Q: What does r2SCAN meta-GGA give for trigonal Sn₃Ca₉N₂ in #164?
A: The vibrational entropy at 50 K is 52 J/(mol K), the vibrational entropy at 100 K is 164 J/(mol K), the vibrational entropy at 200 K is 344 J/(mol K), the vibrational entropy at 298 K is 468 J/(mol K), the vibrational entropy at 600 K is 701 J/(mol K) and the vibrational entropy at 1000 K is 878 J/(mol K).

Q: What does r2SCAN meta-GGA give for monoclinic CaBaSbF₇ in #14?
A: The CV at 50 K is 58 J/(mol K), the CV at 100 K is 129 J/(mol K), the CV at 200 K is 200 J/(mol K), the CV at 298 K is 224 J/(mol K), the CV at 600 K is 243 J/(mol K) and the CV at 1000 K is 247 J/(mol K).